Calculated properties

Q: What does HSE give for ZrNbAlC (No. 186)?
A: The theoretical energy band gap is 0.00 eV.

Task: estimate the r2SCAN+rVV10 result for Pm-3m RuAl(110) on Fm-3m PaN(110).
Answer: ideal work of separation 3.55 J m⁻², shortest nearest-neighbour distance across the interface 2.27 Å and contact potential difference Φ(film) − Φ(substrate) 2.02 eV

Q: What does HSE give for a native As interstitial in CuPt-ordered Ga0.5Al0.5As (remark: further charges may be stable)?
A: The (3+/1+) charge transition level above the VBM is 0.09 eV, the (3+/1+) charge transition level below the CBM is 1.63 eV, the (1+/0) charge transition level above the VBM is 0.56 eV, the (1+/0) charge transition level below the CBM is 1.15 eV, the (0/1−) charge transition level above the VBM is 0.83 eV and the (0/1−) charge transition level below the CBM is 0.88 eV.

Q: What does r2SCAN+rVV10 with HSE06 band edges give for a Ba atom occupying a Cs lattice site in Cs2RbGe2Br7 (No. 12) (remark: further charges may be stable)?
A: The zero-phonon line for hole capture in charge state 0 is 1.43 eV, the relaxation energy for hole capture in charge state 0 is 1.49 eV, the mean energy of the phonons coupled to hole capture by a centre of charge 0 is 8 meV, the lower limit on the Huang–Rhys factor for hole capture by a center of charge 0 is 189.3 and the classical hole capture barrier (q = 0) is 0.00 eV.

Q: What does r2SCAN with HSE06 band edges give for N on O's site in Ba2Nb2O7 (Cmc21) (site 4a at 0 0.15 0.98)?
A: The number of unpaired electrons in the +3 charge state is 2, the number of unpaired electrons in the +2 charge state is 1, the number of unpaired electrons in the +1 charge state is 0.00, the number of unpaired electrons in the 0 charge state is 1 and the number of unpaired electrons in the -1 charge state is 0.00.

Task: estimate the r2SCAN+rVV10 result for C4N5S3 (No. 2).
Answer: average C Bader charge 0.79 e, average N Bader charge -1.30 e and average S Bader charge 1.12 e

Task: estimate the GGA-PBEsol result for Al3NP2 (P3m1) (-2% biaxial strain in the (0001) plane) (remark: without LO-TO splitting).
Answer: highest-frequency Γ mode without LO–TO splitting 667 cm⁻¹

Task: estimate the HSE result for HfWNbC3 (No. 107).
Answer: ΔEf -0.48 eV/atom